PET-OMAD-S (machine-learned potential) predicts that TaNbAs2 [Pc] has a mean linear thermal expansivity at 300 K of 6.994 10⁻⁶/K, a heat-capacity-weighted average of the mode Grüneisen parameters at 300 K of 1.541, a heat capacity at constant pressure (300 K) of 93.36 J/(mol K) and a S at 298.15 K of 119.64 J/(mol K).